First-principles data

Compound & Space group & System & Method & Result \\
\hline
Ag$_2$MnS$_3$SeSi & #8 & - & DFT-PBEsol & lowest ω$_{opt}$(Γ) (< 0 if imaginary) 37.05 cm^-1 \\
AuBO$_2$ & #9 & same cell size and shape as AgBO$_2$ & DFT (r2SCAN) & lowest ω$_{opt}$(Γ) (< 0 if imaginary) 75.36 cm^-1 \\
CNbRuZr & #187 & - & MACE-MPA-0 (machine-learned potential) & lowest ω$_{opt}$(Γ) (< 0 if imaginary) 46.44 cm^-1 \\
AuMgTa$_2$ & #123 & - & DFT-PBEsol & lowest ω$_{opt}$(Γ) (< 0 if imaginary) 86.19 cm^-1 \\
CoPb2 & I4/mcm & on the lattice of CoSn2 & DFT (r2SCAN) & lowest ω$_{opt}$(Γ) (< 0 if imaginary) 89.09 cm^-1 \\
ordered InSb$_{0.5}$As$_{0.5}$ & #156 & - & DFT-PBEsol & lowest ω$_{opt}$(Γ) (< 0 if imaginary) 31.86 cm^-1; average κ$_L$ at 300 K 8.864 W/(m·K); basal-plane (⊥ c) lattice thermal conductivity at T = 300 K 9.119 W/(m·K); lattice thermal conductivity κ$_L$ along c at 300 K 8.352 W/(m·K); direction-averaged lattice contribution to the thermal conductivity at 300 K with every element isotopically pure 8.889 W/(m·K) \\
HfCuGa & P-6m2 & - & hybrid DFT (HSE06) & lowest ω$_{opt}$(Γ) (< 0 if imaginary) 120.5 cm^-1 \\
N$_6$Sc$_5$Y & #10 & - & DFT-PBEsol & lowest ω$_{opt}$(Γ) (< 0 if imaginary) 164.0 cm^-1 \\
Ag$_4$AuSn & #12 & - & DFT (r2SCAN) & lowest ω$_{opt}$(Γ) (< 0 if imaginary) 53.69 cm^-1 \\
CCsO$_3$ & #167 & - & DFT (LDA) & lowest ω$_{opt}$(Γ) (< 0 if imaginary) -28.87 cm^-1 \\
Al$_3$AsN$_2$ & #119 & - & HISS & lowest ω$_{opt}$(Γ) (< 0 if imaginary) 154.8 cm^-1 \\
Ge$_4$PbSn & #44 & - & hybrid DFT (HSE06) & lowest ω$_{opt}$(Γ) (< 0 if imaginary) 35.01 cm^-1 \\
Pb$_5$SrTe$_6$ & #12 & under 1.5 GPa pressure & hybrid DFT (HSE06) & lowest ω$_{opt}$(Γ) (< 0 if imaginary) 36.62 cm^-1 \\
AlCo$_5$Ta$_2$ & #21 & ε_[100] = -1.2%, uniaxial & DFT-PBEsol & lowest ω$_{opt}$(Γ) (< 0 if imaginary) 87.24 cm^-1 \\
TiAl3-type Ni$_3$Ta & - & -1.2% (001) biaxial strain & EAM (force field) & lowest ω$_{opt}$(Γ) (< 0 if imaginary) 158.6 cm^-1 \\
BeHg$_3$S$_2$Se$_2$ & #42 & - & DFT (r2SCAN) & lowest ω$_{opt}$(Γ) (< 0 if imaginary) 21.25 cm^-1 \\
ClLaO$_3$Se & #11 & - & hybrid DFT (HSE06) & lowest ω$_{opt}$(Γ) (< 0 if imaginary) 38.80 cm^-1 \\
As$_2$Bi$_4$Se$_3$ & #164 & ε_[1-100] = -1%, uniaxial & r2SCAN+D3(BJ) & lowest ω$_{opt}$(Γ) (< 0 if imaginary) 12.22 cm^-1 \\
BGa$_3$N$_2$P$_2$ & #115 & - & MACE-MPA-0 (machine-learned potential) & lowest ω$_{opt}$(Γ) (< 0 if imaginary) 98.28 cm^-1 \\
C$_5$CrSi$_2$W$_2$ & #156 & - & DFT (r2SCAN) & lowest ω$_{opt}$(Γ) (< 0 if imaginary) 55.95 cm^-1 \\
GeI$_6$TlY & #149 & - & SevenNet-l3i5 (machine-learned potential) & lowest ω$_{opt}$(Γ) (< 0 if imaginary) 19.83 cm^-1 \\
InGdPtGe2 & I-4m2 & - & SevenNet-l3i5 (machine-learned potential) & lowest ω$_{opt}$(Γ) (< 0 if imaginary) 27.34 cm^-1 \\
In2BSb3 & I-4m2 & - & DFT-PBEsol & lowest ω$_{opt}$(Γ) (< 0 if imaginary) 29.96 cm^-1 \\
Au$_2$BaSiTe$_4$ & #23 & - & MACE-MPA-0 (machine-learned potential) & lowest ω$_{opt}$(Γ) (< 0 if imaginary) 17.85 cm^-1 \\